rhombohedral graphite (C) (R-3m) | optB88-vdW | unit cell volume (hexagonal axes) 52.61 Å³ | number of atoms in the cell 6
Zn7CaO12 (#204) | optPBE-vdW | unit cell volume 432.5 Å³ | number of atoms in the cell 40